First-principles data

At the rev-vdW-DF2 level, AsSeI (P3m1) shows a harmonic average of the effective mass of holes over crystal directions of 0.529 m0, an isotropic shear modulus μ (Hill approximation) of 15.73 GPa, a Hill Young's modulus EH of 39.59 GPa, an elastic stiffness constant C11 of 75.37 GPa and an elastic stiffness constant C12 of 23.25 GPa.

According to r2SCAN, YCo2GaC (Cmcm) has a centre of gravity of the occupied Ga 4p states with respect to the Fermi energy of -2.88 eV, a C 2p electron count per atom (filled states) of 3.2 and a centre of gravity of the occupied C 2p states with respect to the Fermi energy of -4.04 eV.

At the PBEsol level, 10H-SiC (P3m1) (+1% biaxial strain in the (10-10) plane, other dimensions held) shows a lowest zone-center optical phonon frequency (negative if imaginary) of 88.66 cm⁻¹, an average electronic part of the relative permittivity of 7.243 and a mean long-wavelength refractive index of 2.691. Experiment gives unstrained SiC (phase not stated) an electronic permittivity of 6.7 (table mostly at 300 K) and a refractive index of 2.68.

At the r2SCAN level, rhombohedral LiErS2 (lithium erbium sulfide) (R-3m, #166) shows a me* (∥ ab) of 0.43 m0 and a me*[001] of 0.56 m0.

According to r2SCAN, orthorhombic Ca2PtO4 (calcium platinum oxide) (Cmmm, #65) (300 K) has a percentage ratio of third-order to harmonic forces under classical thermal sampling of 16, a 4ph percentage of the scattering rate of heat-carrying modes of 5 and a 100 × κC/(κP + κC) of 1.

According to r2SCAN, Au3Sn6BiSb2 (C2/m) (+1.5% uniaxial strain along [001]) has a lowest zone-center optical phonon frequency (negative if imaginary) of 40.34 cm⁻¹.

According to r2SCAN, Y2Zn5Si (Cmcm) has a PDOS(EF) of yttrium 4d orbitals per eV per atom of Y of 0.84, a PDOS(EF) of zinc 3d orbitals per eV per atom of Zn of 0.010 and a PDOS(EF) of silicon 3p orbitals per eV per atom of Si of 0.16.

At the HSE06 level, orthorhombic Cu-Co-Pd-Pt compound Cu5CoPd3Pt (Pmm2, #25) shows a density of electronic states g(E) within roughly 0.2 eV on either side of the Fermi level of 0.305 states/eV per atom, a spin polarisation in the vicinity of the Fermi level of -9.79 % and a maximum local spin moment of 2.448 μB.

At the HSE06 level, a Va_Ba center in cubic Ba2ZrTiO6 (barium zirconium titanium oxide) (Fm-3m, #225) shows a (+2/+1) double donor level above the valence band of 0.54 eV and a (+2/+1) double donor level below the conduction band of 3.32 eV.

At the r2SCAN level, rhombohedral Sc-Ru-Pt-In compound Sc4Ru2PtIn (R-3m, #166) shows an electric field gradient Vzz at Ru of -1.59 ×10²¹ V/m², a (Vxx − Vyy)/Vzz at the Ru site of 0.00, a Ru quadrupolar coupling constant CQ (absolute value) of 17.6 MHz, a highest nuclear quadrupole resonance frequency of ruthenium of 5.29 MHz, an electric field gradient Vzz at In of -1.49 ×10²¹ V/m² and a (Vxx − Vyy)/Vzz at the In site of 0.00.

At the r2SCAN level, rhombohedral Li8TcO6 (lithium technetium oxide) (R-3, #148) shows an O quadrupolar coupling constant CQ (absolute value) of 2.93 MHz and a highest nuclear quadrupole resonance frequency of oxygen of 0.872 MHz.

At the r2SCAN+rVV10 level, triclinic C21H16O2S (P1, #1) shows an electron effective mass me* at 27° from a of 7.1 m0, an effective electron mass at 19° to the [1−11] direction of 21 m0 and an effective electron mass at 12° to the [011] direction of 41 m0.